| crystal | symmetry | theory | remark | result |
|---|---|---|---|---|
| hexagonal InIrY | P-62m | DFT (r2SCAN) | - | shear modulus 38.7 GPa; Young's modulus 105 GPa; Poisson ratio 0.35; density 10.3 g/cm³; hydrostatic bulk modulus 119 GPa; universal anisotropy index 0.26 |
| ScAs on diamond(110) | - | r2SCAN with HSE06 band edges | this method failed its lab check | electron barrier 4.15 eV; hole barrier 1.15 eV |